DFT results

At the r2SCAN+U+rVV10 level, RbCuBr2F in P21/m shows a ΔE_hull of 49 meV/atom and a crystal density of 4.46 g cm⁻³.
According to r2SCAN+rVV10, Cs2NaCmI6 in Fm-3m has a ΔE_hull of 14 meV/atom, a cohesive energy of 3.20 eV per atom, a crystal density of 4.74 g cm⁻³, a net magnetic moment of 7 μB per formula unit and a formation enthalpy with spin-orbit coupling of -1.621 eV per atom.
According to r2SCAN+U, Cu₂TiF₈ in C2/m has a ΔE_hull of 45 meV/atom and a crystal density of 4.17 g cm⁻³.
At the r2SCAN meta-GGA level, LuCuB5O10 in Ibam shows a ΔE_hull of 21 meV/atom, a cohesive energy of 6.56 eV per atom and a crystal density of 4.56 g cm⁻³.
According to r2SCAN+U, Ce₂SF₄ in R-3m has a ΔE_hull of 7 meV/atom and a crystal density of 5.84 g cm⁻³.
According to r2SCAN+rVV10, Ag₂ZnSnTe₄ in I-4 has a ΔE_hull of 18 meV/atom, a cohesive energy of 2.92 eV per atom, a crystal density of 5.98 g cm⁻³ and a formation enthalpy with spin-orbit coupling of -0.229 eV per atom.
At the r2SCAN+rVV10 level, C₃H₈ClNO₂ in P2₁2₁2₁ shows a ΔE_hull of 120 meV/atom, a cohesive energy of 4.16 eV per atom and a crystal density of 1.35 g cm⁻³.
At the r2SCAN+rVV10 level, Cs₂LiBiBr₆ in Fm-3m shows a ΔE_hull of 1 meV/atom, a cohesive energy of 3.02 eV per atom, a crystal density of 4.71 g cm⁻³ and a formation enthalpy with spin-orbit coupling of -1.516 eV per atom.
According to r2SCAN+U+rVV10, HgMoCl₅ in P-1 has a ΔE_hull of 64 meV/atom, a crystal density of 3.99 g cm⁻³ and a formation enthalpy with spin-orbit coupling of -1.012 eV per atom.
At the r2SCAN+rVV10 level, BaTeSe in Cc shows a ΔE_hull of 100 meV/atom, a cohesive energy of 3.97 eV per atom, a crystal density of 5.17 g cm⁻³ and a formation enthalpy with spin-orbit coupling of -1.494 eV per atom.
According to r2SCAN+U+rVV10, K₂TlCrCl₈ in P2/m has a ΔE_hull of 78 meV/atom, a crystal density of 3.10 g cm⁻³ and a formation enthalpy with spin-orbit coupling of -1.452 eV per atom.
At the r2SCAN meta-GGA level, copper indium sulfide in R3m shows a ΔE_hull of 70 meV/atom, a cohesive energy of 3.62 eV per atom and a crystal density of 5.13 g cm⁻³. When CuInS2 (roquesite, chalcopyrite type, I-42d) is measured, the density is 4.74 g/cm³ (from X-ray cell).
According to r2SCAN meta-GGA, glauberite sodium calcium sulfate has a ΔE_hull of 0.0 meV/atom, a cohesive energy of 4.69 eV per atom and a crystal density of 2.82 g cm⁻³. In experiments on it, the density is 2.8 g/cm³ (glauberite).
According to r2SCAN meta-GGA, RbTbO₂ in R-3m (remark: 4f levels left out) has a ΔE_hull of 0.0 meV/atom and a crystal density of 6.63 g cm⁻³.
At the r2SCAN meta-GGA level, CaRuO4 in I41/amd shows a ΔE_hull of 57 meV/atom, a cohesive energy of 5.05 eV per atom and a crystal density of 3.85 g cm⁻³.
According to r2SCAN+rVV10, AgBIF4 in C2/m has a ΔE_hull of 38 meV/atom, a cohesive energy of 4.21 eV per atom, a crystal density of 4.70 g cm⁻³ and a formation enthalpy with spin-orbit coupling of -2.137 eV per atom.
At the r2SCAN meta-GGA level, ThV₂O₆(SeO₃) in Pbcm shows a ΔE_hull of 6 meV/atom, a cohesive energy of 5.86 eV per atom, a crystal density of 5.18 g cm⁻³ and a formation enthalpy with spin-orbit coupling of -2.527 eV per atom.
According to r2SCAN meta-GGA, NaLaSiO₄ in Pnma has a ΔE_hull of 7 meV/atom, a cohesive energy of 6.17 eV per atom and a crystal density of 4.52 g cm⁻³.
According to r2SCAN meta-GGA, beta-sodium monouranate in Pbca has a ΔE_hull of 18 meV/atom, a cohesive energy of 5.51 eV per atom, a crystal density of 5.75 g cm⁻³ and a formation enthalpy with spin-orbit coupling of -2.831 eV per atom. Measurements on Na2UO4 (orthorhombic, Fmmm) find a density of 5.51 g/cm³. Measurements on Na2UO4 (α, Pbam) find a formation enthalpy of -452.5 kcal/mol (298 K).
According to r2SCAN+rVV10, C₁₆H₁₂ClFN₂ in P-1 has a ΔE_hull of 269 meV/atom, a cohesive energy of 5.18 eV per atom and a crystal density of 1.48 g cm⁻³.
According to r2SCAN+rVV10, Ta₃SeIBr₆ in P3m1 has a ΔE_hull of 2 meV/atom, a cohesive energy of 4.45 eV per atom, a crystal density of 7.02 g cm⁻³ and a formation enthalpy with spin-orbit coupling of -0.982 eV per atom.
According to r2SCAN meta-GGA, Li₈N₂Te in I4₁md has a ΔE_hull of 0.0 meV/atom, a cohesive energy of 2.90 eV per atom, a crystal density of 2.68 g cm⁻³ and a formation enthalpy with spin-orbit coupling of -0.673 eV per atom.
At the r2SCAN meta-GGA level, Li₃ReH₈ in I-42m shows a ΔE_hull of 19 meV/atom, a cohesive energy of 2.90 eV per atom, a crystal density of 3.90 g cm⁻³ and a formation enthalpy with spin-orbit coupling of -0.308 eV per atom.
According to r2SCAN+U, Ba2NdCu3O6 in P4/mmm (remark: 4f levels left out) has a ΔE_hull of 0.0 meV/atom, a crystal density of 6.47 g cm⁻³ and a net magnetisation without the 4f contribution of 0.00 μB per formula unit.
At the r2SCAN+rVV10 level, Ge₂As₂Te₅ in P-3m1 shows a ΔE_hull of 30 meV/atom, a cohesive energy of 2.98 eV per atom, a crystal density of 6.31 g cm⁻³ and a formation enthalpy with spin-orbit coupling of 0.000 eV per atom. Experiment gives it a density of 6.3 g/cm³ (trigonal, X-ray density).
At the r2SCAN meta-GGA level, KY₂CuS₄ in Cmcm shows a ΔE_hull of 0.0 meV/atom, a cohesive energy of 5.03 eV per atom and a crystal density of 3.73 g cm⁻³.
At the r2SCAN+rVV10 level, Cs₈Sb₂Te in Immm shows a ΔE_hull of 5 meV/atom, a cohesive energy of 2.06 eV per atom, a crystal density of 4.36 g cm⁻³ and a formation enthalpy with spin-orbit coupling of -0.759 eV per atom.
According to r2SCAN+rVV10, (NH₄)₂PuCl₆ in Fm-3m has a ΔE_hull of 1 meV/atom, a cohesive energy of 3.47 eV per atom, a crystal density of 3.14 g cm⁻³ and a formation enthalpy with spin-orbit coupling of -1.149 eV per atom.
At the r2SCAN meta-GGA level, TaRuAs in F-43m shows a ΔE_hull of 0.0 meV/atom, a cohesive energy of 6.23 eV per atom, a crystal density of 11.35 g cm⁻³ and a formation enthalpy with spin-orbit coupling of -0.520 eV per atom.
According to r2SCAN+U+rVV10, beta-titanium tribromide in P6₃/mcm has a ΔE_hull of 20 meV/atom and a crystal density of 4.12 g cm⁻³. When TiBr3 (phase not stated) is measured, the density is 4.24 g/cm³ (293 K, pycnometry).
At the r2SCAN meta-GGA level, SrBi₆V₄O₂₀ in P-1 shows a ΔE_hull of 0.0 meV/atom, a cohesive energy of 5.04 eV per atom, a crystal density of 6.70 g cm⁻³ and a formation enthalpy with spin-orbit coupling of -2.014 eV per atom.
According to r2SCAN+rVV10, Pu₂H₂I₃Br in P3m1 has a ΔE_hull of 2 meV/atom, a cohesive energy of 3.54 eV per atom, a crystal density of 7.41 g cm⁻³ and a formation enthalpy with spin-orbit coupling of -1.274 eV per atom.